At the r²SCAN+rVV10 level, Rb2InGe4As7 (space group Cm) shows a magnetic moment per formula unit of 0.00 μB. According to r²SCAN+rVV10, Rb2Pa2PuTe6 (space group C2/m) has a magnetic moment per formula unit of 8.00 μB. According to r2SCAN, scheelite ZrGeO4 has a magnetic moment of 0.00 μB per formula unit. At the r2SCAN level, Mg2PtSi2 (space group C2/m) shows a M_tot per f.u. of 0.00 Bohr magnetons.